Computed values

Calculations on Ba2InTaO6 [Fm-3m] with DFT-r2SCAN yield a valence band edge slope dE_v/dT at 300 K with fixed lattice parameters of 0.33 meV/K, a ZPR_v at fixed lattice constants of 242 meV and a VB edge energy shift ΔEv at 300 K excluding lattice expansion of 295 meV.